First-principles data

1. Sc<sub>6</sub>Sn<sub>2</sub>S in P-3m1: r²SCAN unit cell volume (9 atoms) 198.0 Å³
2. B1 LiCl: PET-OMat-S+D3(BJ) (machine-learned potential) cell volume V 127.0 Å³, number of atoms in the cell 8, volume per atom 15.88 Å³